At the r2SCAN+rVV10 level, Pm-3m NdCd(100) on P4/nmm WO3(001) shows a minimum atom–atom distance between film and substrate of 2.42 Å and a dipole-induced potential shift at the interface of -2.93 eV.